First-principles data

fcc Cu (100) grown on cubic CaS (100) by r2SCAN+rVV10 -> shortest film–substrate distance 2.62 Å, interface dipole potential 1.85 eV
I4/mmm Gd2BiO2(001) on F-43m ZnSe(110) by r2SCAN+rVV10 -> shortest film–substrate distance 3.10 Å, interface dipole potential 0.155 eV